Calculations on BaCa2MgTe4 (Cmcm) with r2SCAN+rVV10 shifted to the HSE06 gap yield a theoretical optical absorption onset relative to Eg of 0.77 eV, a direct absorption edge (α = 10 μm⁻¹) of 3.61 eV, an optical absorption coefficient for vertical transitions at a wavelength of 589 nm of 0.00 per μm and an ideal solar cell efficiency η (thickness L = 0.5 μm, direct absorption) of 7.2 %.
With r2SCAN+rVV10 shifted to the HSE06 gap, we obtain for CsBiIn2Br6 (R3) a theoretical optical absorption onset relative to Eg of 0.07 eV, a direct absorption edge (α = 10 μm⁻¹) of 2.67 eV, an optical absorption coefficient for vertical transitions at a wavelength of 589 nm of 0.00 per μm and an ideal solar cell efficiency η (thickness L = 0.5 μm, direct absorption) of 15.2 %.
Calculations on SnS2 (P63/mmc) with r2SCAN+rVV10 shifted to the HSE06 gap yield a theoretical optical absorption onset relative to Eg of 0.67 eV, a direct absorption edge (α = 10 μm⁻¹) of 3.86 eV, an optical absorption coefficient for vertical transitions at a wavelength of 589 nm of 0.00 per μm and an ideal solar cell efficiency η (thickness L = 0.5 μm, direct absorption) of 4.6 %.
With r2SCAN shifted to the HSE06 gap, we obtain for Bi7Ru3O18 (Cm) a theoretical optical absorption onset relative to Eg of 0.32 eV, a direct absorption edge (α = 10 μm⁻¹) of 1.88 eV, an optical absorption coefficient for vertical transitions at a wavelength of 589 nm of 23 per μm and an ideal solar cell efficiency η (thickness L = 0.5 μm, direct absorption) of 23.4 %.
Calculations on RhAsSe (Pca21) with r2SCAN shifted to the HSE06 gap yield a theoretical optical absorption onset relative to Eg of 0.55 eV, a direct absorption edge (α = 10 μm⁻¹) of 2.12 eV, an optical absorption coefficient for vertical transitions at a wavelength of 589 nm of 9.1 per μm and an ideal solar cell efficiency η (thickness L = 0.5 μm, direct absorption) of 15.0 %.
Calculations on K2MgSnPo4 (I-42m) with r2SCAN+rVV10 shifted to the HSE06 gap yield a theoretical optical absorption onset relative to Eg of 0.79 eV, a direct absorption edge (α = 10 μm⁻¹) of 2.10 eV, an optical absorption coefficient for vertical transitions at a wavelength of 589 nm of 11 per μm and an ideal solar cell efficiency η (thickness L = 0.5 μm, direct absorption) of 14.2 %.
With r2SCAN+rVV10 shifted to the HSE06 gap, we obtain for LiTlOsCl6 (P-31c) a theoretical optical absorption onset relative to Eg of 0.02 eV, a direct absorption edge (α = 10 μm⁻¹) of 1.61 eV, an optical absorption coefficient for vertical transitions at a wavelength of 589 nm of 12 per μm and an ideal solar cell efficiency η (thickness L = 0.5 μm, direct absorption) of 21.8 %.
Calculations on C22H17As (P21) with r2SCAN+rVV10 shifted to the HSE06 gap yield a theoretical optical absorption onset relative to Eg of 0.04 eV, a direct absorption edge (α = 10 μm⁻¹) of 2.64 eV, an optical absorption coefficient for vertical transitions at a wavelength of 589 nm of 0.00 per μm and an ideal solar cell efficiency η (thickness L = 0.5 μm, direct absorption) of 9.0 %.